formula, space group, theory, result
ZrSiO4 (zirconium silicate), Cmmm, MACE-MPA-0 (machine-learned potential), unit cell volume 126.6 Å³; number of atoms in the cell 12; volume per atom 10.55 Å³
V3Sn, Pm-3n, r²SCAN, unit cell volume (8 atoms) 127.0 Å³
Bi2Se2S, Pnma, r²SCAN+D4, unit cell volume 556.8 Å³; number of atoms in the cell 20; volume per atom 27.84 Å³
Ba2PbTiO6, Fm-3m, PBEsol, unit cell volume (40 atoms) 558.6 Å³; volume per atom 13.96 Å³
Zn2GeS4, I-42m, HSE06, unit cell volume 303.5 Å³; number of formula units Z 2
LiSc2Pd, P4/mmm, PBE, unit cell volume (Z = 1) 77.92 Å³; volume per atom 19.48 Å³
ScVMoO7, Pnma, r²SCAN+rVV10, unit cell volume 736.0 Å³; number of formula units Z 4
MgCuAl, I4mm, HSE06, unit cell volume 96.03 Å³; number of formula units Z 2